Simulation summary

Formula; Symmetry; Case; Method; Result
C6H6BFO2; P21/c; +2% biaxial strain in the (010) plane, other dimensions held; HSE06+D3; "calculated direct gap E_g,dir 5.006 eV; harmonic mean of the directional hole effective masses 3.558 m₀; strain energy 0.170 meV per atom; mean in-plane stress σ_∥ (positive = tensile) 0.607 GPa"
W2Al; P-3m1; -; r²SCAN; "reflectance trough wavelength 740 nm; reflectivity at the dip 40 %"
Y4MnS7; Cm; -; r²SCAN; "elastic constant C44 28.9 GPa; elastic constant C55 30.1 GPa; elastic constant C66 47.1 GPa; elastic constant C15 -3.9 GPa; elastic constant C25 3.1 GPa; elastic constant C35 -2.0 GPa"
MgBe2Te3; Cc; Al on the Mg site (Al_Mg); r2SCAN+rVV10 with HSE06 band edges; "number of singly occupied orbitals in the +1 charge state 0.00; number of singly occupied orbitals in the 0 charge state 1; number of singly occupied orbitals in the -1 charge state 0.00"